DFT results

| Crystal | Symmetry | Case | Theory | Remark | Result |
|---|---|---|---|---|---|
| c-silicon | - | Ge at a substitutional site next to interstitial Ni | HSE06 | Ge_Si–Ni_i(+1) is lower with its parts further apart; shallow levels aren't counted | highest stable charge 1 e |
| m-zirconium oxide | - | Mg incorporated on the Zr sublattice next to interstitial H | HSE06 | the host may rearrange around Mg_Zr–H_i(+1); shallow levels aren't counted | highest stable charge 1 e |
| zinc-blende gallium(III) arsenide | - | S incorporated on the As sublattice next to the As vacancy | HSE06 | S_As–v_As can rearrange into a lower defect; shallow levels aren't counted | highest stable charge 2 e |
| rutile SnO2 | P42/mnm | F on O's site next to a vacancy of Sn | HSE06 | F_O–v_Sn(+2) can rearrange into a lower defect; the host may rearrange around F_O–v_Sn(+2); a lower state of F_O–v_Sn(+2) may be missing; F_O–v_Sn can rearrange into a lower defect; shallow levels aren't counted | highest stable charge 2 e |
| cubic gallium(III) phosphide | - | Cd incorporated on the Ga sublattice next to Mg incorporated on the Ga sublattice | HSE06 | shallow levels aren't counted | highest stable charge 0 e; lowest stable charge -2 e |